Computed values

PBE+U run on Co₂Cr₂K₃O₈ (Pmmn) finished: unit cell volume = 374.4 Å³, number of formula units Z = 2, volume per atom = 12.48 Å³
BEEF-vdW run on tetragonal BiOI (P4/nmm) finished: unit cell volume (Z = 2) = 163.2 Å³
r2SCAN run on Cu₉Mg₂Y (P6₃/mmc) finished: unit cell volume = 341.5 Å³, number of atoms in the cell = 24
r2SCAN+rVV10 run on AlO₃Sb (R3̄) finished: unit cell volume (hexagonal axes, Z = 6) = 416.7 Å³
r2SCAN run on AlCoNb₆ (Pm3̄) finished: unit cell volume (8 atoms) = 134.5 Å³
r2SCAN run on ordered Ga₀.₆Al₀.₄Sb (R3m) finished: unit cell volume (hexagonal axes) = 872.8 Å³, number of atoms in the cell = 30
r2SCAN run on FeMo₄Ta₅ (R3̄m) finished: unit cell volume (hexagonal axes) = 486.0 Å³, number of atoms in the cell = 30
MACE-MPA-0 (machine-learned potential) run on Hg₃Li (P6₃/mmc) finished: unit cell volume (Z = 2) = 180.2 Å³
BEEF-vdW run on CaHfIr₂Zr (I4̄m2) finished: unit cell volume (Z = 2) = 226.6 Å³, volume per atom = 22.66 Å³
r2SCAN run on LiNaO₆Ta₂ (R32) finished: unit cell volume (hexagonal axes) = 337.8 Å³, number of formula units Z = 3
PBE run on AsLi₃ (P6₃/mmc) finished: unit cell volume = 128.5 Å³, number of formula units Z = 2
r2SCAN+D3(BJ)-ATM run on Hf₂NbO₈W (Cm) finished: unit cell volume (24 atoms) = 310.0 Å³
optB88-vdW run on L11 CuPt finished: unit cell volume (hexagonal axes) = 85.41 Å³, number of formula units Z = 3
AM05 run on Br₃CsIn (Fm3̄m) finished: unit cell volume = 1535 Å³, number of atoms in the cell = 40
PBEsol run on Ag₈CuIn₃ (P3m1) finished: unit cell volume (Z = 1) = 217.4 Å³
r2SCAN run on Ge₂O₇Y₂ (P2₁/m) finished: unit cell volume = 301.6 Å³, number of formula units Z = 2